Calculated properties

Formula  Symmetry  Case  Functional  Remark  Result
amorphous Ge16In12Se72  -  -  r2SCAN+rVV10  a learned potential made the glass; this method failed its lab check; its conductivities tend to be low  thermal conductivity at 100 K from Allen-Feldman theory 0.128 W/m-K; thermal conductivity at 150 K from Allen-Feldman theory 0.135 W/m-K; thermal conductivity at 200 K from Allen-Feldman theory 0.138 W/m-K; thermal conductivity at 250 K from Allen-Feldman theory 0.140 W/m-K; thermal conductivity at 400 K from Allen-Feldman theory 0.142 W/m-K; thermal conductivity at 500 K from Allen-Feldman theory 0.142 W/m-K
alpha-LaB3O6  -  V_B, Wyckoff position 4e (0, 0.78, 0.25), at the chemical potential limit most favorable to the defect  r2SCAN with HSE06 band edges  further charges may be stable  defect formation energy at the valence band maximum (q = +3) 2.18 eV; defect formation energy at the valence band maximum (q = +2) 2.74 eV; defect formation energy at the valence band maximum (q = +1) 3.40 eV; defect formation energy at the valence band maximum (q = 0) 5.27 eV; defect formation energy at the valence band maximum (q = -1) 6.74 eV; defect formation energy at the valence band maximum (q = -2) 8.35 eV
V2LiO5  Cmc21, #36  -  r2SCAN+U  -  shortest V–O bond length 1.59 angstrom; shortest Li–O bond length 1.96 angstrom
BaNa6O4  P42/nmc, #137  -  DFT (r2SCAN)  -  mean net atomic charge of Na from Bader analysis 0.83 e; mean net atomic charge of Ba from Bader analysis 1.36 e; mean net atomic charge of O from Bader analysis -1.58 e
ScYSb2  P4/mmm, #123  -  r2SCAN+rVV10  -  DOS at the Fermi level 0.13 per eV per atom
CdAg2SiTe4  I-42m, #121  free holes  HSE06 with spin–orbit coupling  -  absolute Seebeck coefficient S(T = 900 K) at doping level N = 1e+18 cm⁻³ 600 uV/K; absolute Seebeck coefficient S(T = 900 K) at doping level N = 1e+19 cm⁻³ 430 uV/K; absolute Seebeck coefficient S(T = 900 K) at doping level N = 1e+20 cm⁻³ 248 uV/K; absolute Seebeck coefficient S(T = 900 K) at doping level N = 1e+21 cm⁻³ 113 uV/K
FeMn2SbO6  P21/c, #14  -  r2SCAN+U shifted to the HSE06 gap  -  photon energy at which the direct absorption coefficient reaches 1 μm⁻¹ 2.91 eV; calculated excess of the optical onset over the energy gap 0.19 eV; photon energy at which the direct absorption coefficient reaches 10 μm⁻¹ 3.10 eV; direct optical absorption coefficient α at λ = 589 nm 0.00 per μm; ideal solar cell efficiency for a 0.5 μm thick absorber with direct absorption only 5.5 %
IrGaCa2O6  P21/c, #14  -  DFT (r2SCAN)  -  crystal density 6.50 g/cm3; E_hull (compound itself excluded from the hull) 29 meV/atom; cohesive energy per atom 5.28 eV per atom